{"compound": "FeNiPd4", "space_group": "C2/m", "method": "DFT-r2SCAN", "on-site magnetic moment m_Fe [Bohr magnetons]": 3.40, "on-site magnetic moment m_Ni [Bohr magnetons]": 1.02}
{"compound": "Li2AmSiO4", "space_group": "I-42m", "method": "DFT-r2SCAN", "on-site magnetic moment m_Am [Bohr magnetons]": 6.22}
{"compound": "CaMn3Ge2", "space_group": "P6_3/mmc", "method": "DFT-r2SCAN", "on-site magnetic moment m_Ge [Bohr magnetons]": -0.10}
{"compound": "KAgRu2O8", "space_group": "C2/m", "method": "DFT-r2SCAN", "on-site magnetic moment m_Ag [Bohr magnetons]": -0.06, "on-site magnetic moment m_Ru [Bohr magnetons]": 0.42}
{"compound": "CaScSn", "space_group": "P4/nmm", "method": "DFT-r2SCAN", "on-site magnetic moment m_Ca [Bohr magnetons]": 0.08, "on-site magnetic moment m_Sc [Bohr magnetons]": 0.51, "on-site magnetic moment m_Sn [Bohr magnetons]": -0.04}
{"compound": "Fe3Co3Ni2", "space_group": "Immm", "method": "DFT-r2SCAN", "on-site magnetic moment m_Ni [Bohr magnetons]": 0.76}
{"compound": "CuMn4O8", "space_group": "C2/m", "method": "r2SCAN+U", "on-site magnetic moment m_Cu [Bohr magnetons]": -0.65}
{"compound": "YFeBC", "space_group": "P4/nmm", "method": "DFT-r2SCAN", "on-site magnetic moment m_Y [Bohr magnetons]": -0.04, "on-site magnetic moment m_Fe [Bohr magnetons]": 2.36, "on-site magnetic moment m_B [Bohr magnetons]": -0.05, "on-site magnetic moment m_C [Bohr magnetons]": 0.04}
{"compound": "C13H11Cl2CuN3OS", "space_group": "P-1", "method": "r2SCAN+rVV10", "on-site magnetic moment m_Cu [Bohr magnetons]": 0.54, "on-site magnetic moment m_S [Bohr magnetons]": 0.06}
{"compound": "Tl2BaUCl8", "space_group": "Pmmm", "method": "r2SCAN+rVV10", "on-site magnetic moment m_U [Bohr magnetons]": 1.90}
{"compound": "Ba8IrAg2", "space_group": "C2/m", "method": "r2SCAN+rVV10", "on-site magnetic moment m_Ir [Bohr magnetons]": 0.05}
{"compound": "Na2Tl3OsO6", "space_group": "C2/m", "method": "DFT-r2SCAN", "on-site magnetic moment m_Os [Bohr magnetons]": 0.47}